hexagonal diamond tin by PET-MAD-S 1.6 (machine-learned potential) → cell volume V 142.1 Å³, number of atoms in the cell 4, volume per atom 35.54 Å³
GaIrMgTi (space group F$\bar{4}$3m, #216) by MACE-MPA-0+D3(BJ) (machine-learned potential) → unit cell volume (16 atoms) 234.1 Å³
AlIn$_2$N$_3$ (space group Cc, #9) by r2SCANh → unit cell volume (Z = 4) 324.2 Å³
BeNb$_2$O$_8$Si (space group I$\bar{4}$m2, #119) by hybrid DFT (HSE06) → unit cell volume 233.8 Å³, number of atoms in the cell 24
CuMoRh (space group Imm2, #44) by DFT (r2SCAN) → cell volume (6 atoms) 81.42 Å³
hexagonal gallium nitride by DFT-PBEsol → volume of the conventional unit cell 45.43 Å³, number of atoms in the cell 4
AgAsSn (space group R$\bar{3}$m, #166) by r2SCAN+rVV10 → volume of the conventional unit cell (hexagonal axes, 18 atoms) 413.4 Å³
AgCa$_4$Mg$_3$Sr$_4$ (space group P1, #1) by PET-OMAD-S (machine-learned potential) → unit cell volume 449.8 Å³, number of atoms in the cell 12, volume per atom 37.48 Å³